First-principles data

At the PBEsol level, CoIr2Zr4 (R-3m) shows a unit cell volume (hexagonal axes) of 392.9 Å³ and a number of formula units Z of 3.
According to r2SCAN, CoTaSi (F-43m) has a unit-cell volume of 174.9 Å³ and a number of formula units Z of 4.
According to r2SCANh, InGa4Al5Sb8As2 (P2) has a unit cell volume of 562.0 Å³, a number of formula units Z of 1 and a volume per atom of 28.10 Å³.
At the r2SCAN level, ordered Ge0.125Si0.875 (I-42m) shows a unit cell volume of 326.4 Å³ and a number of atoms in the cell of 16.
At the revTPSS level, perovskite lanthanum rhodate shows a unit-cell volume of 250.0 Å³ and a number of formula units Z of 4.
At the PBEsol level, Hg4Cd2TeS3Se2 (P1) shows a conventional cell volume (Z = 1) of 332.1 Å³.
At the r2SCAN level, KTaSb2O6 (Pa-3) shows a unit cell volume (Z = 4) of 678.8 Å³.
At the r2SCAN level, Nb2ZrB2 (P4/mbm) shows a unit cell volume (10 atoms) of 133.5 Å³.